HSE gives a neutral O-site vacancy (site 2 of 4) in NaScAs₂O₇ in No. 5 (supercell size: 33 atoms) a theoretical widest gap near the Fermi level of 4.911 eV and a theoretical gap between filled and empty levels of 4.911 eV.
HSE predicts that a neutral In antisite on the Ba site (site 2 of 2) in Ba₃In₂WO₉ in No. 164 (supercell size: 45 atoms) has a theoretical widest gap near the Fermi level of 1.752 eV, a theoretical gap between filled and empty levels of 1.752 eV, a net spin moment of the cell of 1 μB and a largest spin moment on one atom of 0.207 μB.